DFT results

crystal, space group, case, theory, formation enthalpy [eV per atom], experimental value
N₃NaW₂, R3m, -, DFT (r2SCAN), -0.65, -
AlMoRu₂, Fm3̄m, -, DFT (PBEsol), -0.29, -
C₂Ir₂La₃Sb, Pmmm, -, r2SCAN+rVV10, -0.70, -
GaSr, Pm3̄m, -, DFT (r2SCAN), -0.40, -
Be₂Cl₆Mg, Ccce, -, r2SCAN+rVV10, -1.83, -
AsCa₂I₃Mg, P3m1, -, HSE06+D3, -1.47, -
KNa7Be4I16, Pm, -, r2SCAN+rVV10, -1.10, -
Sr3(BO3)P, P63/mmc, -, DFT (PBE), -2.33, -
Th3P4, I-43d, -, hybrid DFT (HSE06), -1.64, "formation enthalpy = -1195.1 kJ/mol, or -1.7695 eV/atom (298 K, relative to white phosphorus)"
Cr₃KSe₃, P6₃/m, -, DFT (PBE), -0.67, -
ordered In₀.₇₅Ga₀.₂₅Sb, P4̄3m, -, PET-OMAD-S (machine-learned potential), -0.08, -
AsIrSe, Pmn2₁, -, DFT (r2SCAN), -0.59, -
HgMo₃Se₆, P6̄m2, -, r2SCAN+rVV10, -0.67, -
O₁₀Sr₉Zn, C2/m, no spin, r2SCAN+U, -2.89, -
BaCr2Sb2, I4/mmm, -, r2SCAN+rVV10, -0.51, -
ILu₃O₄, Cmcm, -, DFT (PBE), -3.04, -
BeGaAsTe, P3m1, -, r2SCAN+rVV10, -0.42, -
CsTlSn2Se6, P1, -, r2SCAN+rVV10, -0.61, -
BeF₅KNa₂, I4/mcm, -, DFT (r2SCAN), -3.19, -
CdLiO₂Rb, C2/m, -, DFT (r2SCAN), -1.47, -
potassium dicyanamide, P1, -, DFT (r2SCAN), -0.24, -
AgBiCl₆K₂, Fm3̄m, -, r2SCAN+rVV10, -1.52, -
K₃S₂Se, P31m, -, r2SCAN+rVV10, -1.11, -
Li10Be2O7, P-1, -, DFT (PBE), -2.00, -